DFT results

TiW (No. 11) was studied in EAM (force field), where its volume of the conventional unit cell (Z = 2) equals 67.71 Å³.